Calculated properties

| Crystal | Functional | Interfacial energy [J m-2] |
|---|---|---|
| ZrIr3/4H-SiC (0001) interface | r2SCAN meta-GGA | 1.25 |
| RhGe/AlN (000-1) interface | r2SCAN meta-GGA | 2.05 |
| Ti/GaSb (110) interface | r2SCAN meta-GGA | -0.280 |
| Ta2Si/Si (001) interface, with Cl segregation | r2SCAN meta-GGA | 1.33 |